Simulation summary

[r2SCAN+U] BeNi7Al16O32 (Cm): heat of formation = -2.80 eV/atom
[GGA-PBEsol] ordered ZrPtGa0.5Al0.5 (P-6m2): heat of formation = -0.97 eV/atom
[r²SCAN] SrCaZrVO6 (F-43m): heat of formation = -3.27 eV/atom
[r²SCAN] BaPuV2O8 (C2/m): heat of formation = -3.00 eV/atom
[GGA-PBEsol] Zr3SiC (Cmcm): heat of formation = -0.87 eV/atom
[r²SCAN] Co4Ga3Ge (R3): heat of formation = -0.12 eV/atom
[r²SCAN] La5Zn (C2/m): heat of formation = -0.11 eV/atom
[HSE] La2Ru4ZnSn3 (P-4m2) (remark: doubtful: it includes the strain energy of another functional's geometry): heat of formation = -0.38 eV/atom